Cs2TaNbO6 (P4/mmm, tetragonal) by WC -> unit cell volume 137.7 Å³, number of formula units Z 1
Zr2Pd2GaSb (I-42d) by r²SCAN -> unit cell volume (Z = 4) 491.0 Å³
CrSeBr (P42/mmc) by r²SCAN+rVV10 -> unit cell volume (12 atoms) 275.2 Å³
HfSn2TiS8 (C2/m, monoclinic) by PET-OMAD-S (machine-learned potential) -> unit cell volume 524.3 Å³, number of atoms in the cell 24
Ga2Te3 (gallium(III) telluride) (Imm2, orthorhombic) by r²SCAN+rVV10 -> unit cell volume (10 atoms) 313.2 Å³
Sc2PdLi (Immm, orthorhombic) by r²SCAN+D3(BJ)-ATM -> unit cell volume (Z = 2) 145.1 Å³
CdMg2S2Se (Imm2) by r²SCAN -> unit cell volume (12 atoms) 295.6 Å³
Cu2CdGe5S12 (I-4, tetragonal) by r²SCAN -> unit cell volume (Z = 2) 870.8 Å³
MnAlSi (I4mm, tetragonal) by r²SCAN -> unit cell volume (Z = 2) 71.28 Å³
LaBiMn2O6 (Imm2, orthorhombic) by PBE -> unit cell volume 244.0 Å³, number of formula units Z 2
CuInSe2 (copper indium diselenide) (P-4m2, tetragonal) by LDA -> unit cell volume 95.93 Å³, number of atoms in the cell 4
YFe2GeSi (I4mm) by r²SCAN -> unit cell volume 161.5 Å³, number of formula units Z 2